DFT results

Within PET-OMat-S (machine-learned potential), hexagonal manganese(II) telluride (remark: not the ground state) is found to have a conventional cell volume of 93.02 Å³, a number of atoms in the cell of 4 and a volume per atom of 23.25 Å³. Pt2W2TiTa3 (space group I4mm) was studied in GGA-PBEsol, where its cell volume V (16 atoms) equals 259.5 Å³.